Calculated properties

NaPrTe2 [Fd-3m], interstitial Na, in the growth that favours it most by r²SCAN+rVV10 with HSE06 band edges -> formation energy (charge +1, Fermi level at VBM) -0.95 eV, formation energy (charge 0, Fermi level at VBM) 0.65 eV
Sr2In2O5 [C2/m], F on O's site, site 2a at 0 0 0, in the growth that favours it most by r²SCAN with HSE06 band edges -> formation energy (charge +1, Fermi level at VBM) -2.18 eV, formation energy (charge 0, Fermi level at VBM) 0.83 eV
orthorhombic CsAsSe2 [Pbca, orthorhombic], Cs_i defect, in the growth that favours it most by r²SCAN+rVV10 with HSE06 band edges (remark: further charges may be stable) -> formation energy (charge +1, Fermi level at VBM) 1.41 eV, formation energy (charge 0, Fermi level at VBM) 2.54 eV
orthorhombic aluminum tetraoxycarbide (Al4CO4) [Cmc21, orthorhombic], O_i defect, in the growth that favours it most by r²SCAN with HSE06 band edges (remark: further charges may be stable) -> formation energy (charge 0, Fermi level at VBM) 4.59 eV, formation energy (charge -1, Fermi level at VBM) 8.21 eV, formation energy (charge -2, Fermi level at VBM) 11.58 eV
BiTa7O19 [P-6c2], F on O's site, site 12l at 0.42 0.09 0.65, in the growth that favours it most by r²SCAN with HSE06 band edges (remark: further charges may be stable) -> formation energy (charge +1, Fermi level at VBM) -2.62 eV
monoclinic palladium diselenide (PdSe2) [P21/c, monoclinic], O_Se defect, in the growth that favours it most by r²SCAN+rVV10 with HSE06 band edges -> formation energy (charge 0, Fermi level at VBM) 1.06 eV, formation energy (charge -1, Fermi level at VBM) 2.29 eV, formation energy (charge -2, Fermi level at VBM) 3.57 eV
cubic Pa3Rh3Sb4 [I-43d, cubic], N_Sb defect, in the growth that favours it most by r²SCAN with HSE06 band edges -> formation energy (charge +2, Fermi level at VBM) 2.58 eV
Mg2Al4Si5O18 [Cccm], Sm on Mg's site, in the growth that favours it most by r²SCAN with HSE06 band edges -> formation energy (charge +1, Fermi level at VBM) -2.64 eV, formation energy (charge 0, Fermi level at VBM) 2.92 eV, formation energy (charge -1, Fermi level at VBM) 9.95 eV
cubic ordered AlSb0.25As0.75 [P-43m, cubic], Sb_As defect, in the growth that favours it most by r²SCAN+rVV10 with HSE06 band edges -> formation energy (charge +1, Fermi level at VBM) 0.54 eV, formation energy (charge 0, Fermi level at VBM) 0.07 eV
monoclinic AgCuGa2Te2Se2 [C2, monoclinic], N_Te defect, in the growth that favours it most by r²SCAN+rVV10 with HSE06 band edges -> formation energy (charge 0, Fermi level at VBM) 2.72 eV, formation energy (charge -1, Fermi level at VBM) 2.76 eV
PbAs2O6 [P-31m], Cl on O's site, in the growth that favours it most by r²SCAN with HSE06 band edges (remark: further charges may be stable) -> formation energy (charge +1, Fermi level at VBM) 0.47 eV, formation energy (charge 0, Fermi level at VBM) 3.36 eV, formation energy (charge -1, Fermi level at VBM) 5.81 eV
triclinic C13H8AgF3N2O3S2 [P-1, triclinic], V_C defect, site 2i at 0.47 0.74 0.23, in equilibrium with the phases into which the crystal would decompose by r²SCAN+rVV10 with HSE06 band edges -> formation energy (charge 0, Fermi level at VBM) 0.57 eV, formation energy (charge -1, Fermi level at VBM) 4.12 eV
monoclinic ordered Ga0.125Al0.875N [Cm, monoclinic], N_Al defect, site 4b at 0.25 0.25 0.5, in the growth that favours it most by r²SCAN with HSE06 band edges (remark: further charges may be stable) -> formation energy (charge +2, Fermi level at VBM) 5.76 eV, formation energy (charge +1, Fermi level at VBM) 6.83 eV, formation energy (charge 0, Fermi level at VBM) 9.22 eV, formation energy (charge -1, Fermi level at VBM) 11.98 eV, formation energy (charge -2, Fermi level at VBM) 15.93 eV, formation energy (charge -3, Fermi level at VBM) 19.84 eV
cubic ordered Mg0.75Zn0.25Te [P-43m, cubic], N_Te defect, in the growth that favours it most by r²SCAN+rVV10 with HSE06 band edges (remark: further charges may be stable) -> formation energy (charge 0, Fermi level at VBM) 2.54 eV, formation energy (charge -1, Fermi level at VBM) 2.94 eV
arsenopyrite-type RuSbTe, Br_Te defect, in the growth that favours it most by r²SCAN with HSE06 band edges -> formation energy (charge +1, Fermi level at VBM) 0.78 eV
orthorhombic CsAgCl2, V_Cs defect, in the growth that favours it most by r²SCAN+rVV10 with HSE06 band edges (remark: further charges may be stable) -> formation energy (charge 0, Fermi level at VBM) 0.90 eV, formation energy (charge -1, Fermi level at VBM) 1.83 eV
monoclinic Zn3Te2Se [Cc, monoclinic], Li_Zn defect, site 4a at 0 0.08 0, in the growth that favours it most by r²SCAN+rVV10 with HSE06 band edges -> formation energy (charge 0, Fermi level at VBM) 0.95 eV, formation energy (charge -1, Fermi level at VBM) 1.01 eV
Ag2CdSnS4 [Pc], F on S's site, site 2a at 0.14 0.33 0.26, in the growth that favours it most by r²SCAN+rVV10 with HSE06 band edges -> formation energy (charge +1, Fermi level at VBM) 0.21 eV, formation energy (charge -1, Fermi level at VBM) 2.60 eV
rhombohedral Ba2Mg(BO3)2 [R-3m, rhombohedral], Dy_Ba defect, in the growth that favours it most by r²SCAN with HSE06 band edges -> formation energy (charge +1, Fermi level at VBM) -2.17 eV, formation energy (charge 0, Fermi level at VBM) 2.42 eV, formation energy (charge -1, Fermi level at VBM) 7.79 eV, formation energy (charge -2, Fermi level at VBM) 14.11 eV, formation energy (charge -3, Fermi level at VBM) 20.91 eV
monoclinic LiPrO2 [P21/c, monoclinic], C_O defect, site 4e at 0.41 0.24 0.98, in the growth that favours it most by r²SCAN with HSE06 band edges (remark: further charges may be stable) -> formation energy (charge +4, Fermi level at VBM) -6.45 eV, formation energy (charge +3, Fermi level at VBM) -4.26 eV, formation energy (charge +2, Fermi level at VBM) -1.84 eV, formation energy (charge +1, Fermi level at VBM) 0.90 eV, formation energy (charge 0, Fermi level at VBM) 3.38 eV, formation energy (charge -1, Fermi level at VBM) 6.17 eV
tetragonal strontium trisulfide (SrS3) [P-421m, tetragonal], N_S defect, site 4e at 0.18 0.68 0.47, in the growth that favours it most by r²SCAN with HSE06 band edges -> formation energy (charge +1, Fermi level at VBM) 2.35 eV, formation energy (charge 0, Fermi level at VBM) 3.05 eV, formation energy (charge -1, Fermi level at VBM) 4.68 eV
tetragonal CuIn2PS2 [I-4m2, tetragonal], S_P defect, in the growth that favours it most by r²SCAN with HSE06 band edges -> formation energy (charge +1, Fermi level at VBM) -0.54 eV, formation energy (charge 0, Fermi level at VBM) 0.43 eV
orthorhombic MgHg2S3 [Cmc21, orthorhombic], Fe_Mg defect, in the growth that favours it most by r²SCAN+rVV10 with HSE06 band edges (remark: further charges may be stable) -> formation energy (charge +3, Fermi level at VBM) -0.23 eV, formation energy (charge +2, Fermi level at VBM) -0.33 eV, formation energy (charge +1, Fermi level at VBM) -1.02 eV, formation energy (charge 0, Fermi level at VBM) 0.24 eV, formation energy (charge -1, Fermi level at VBM) 2.49 eV
rhombohedral ordered Sr0.5Ca0.5F2 [R-3m, rhombohedral], V_Sr defect, in the growth that favours it most by r²SCAN with HSE06 band edges (remark: further charges may be stable) -> formation energy (charge +1, Fermi level at VBM) 3.10 eV, formation energy (charge 0, Fermi level at VBM) 4.19 eV, formation energy (charge -1, Fermi level at VBM) 5.76 eV, formation energy (charge -2, Fermi level at VBM) 7.62 eV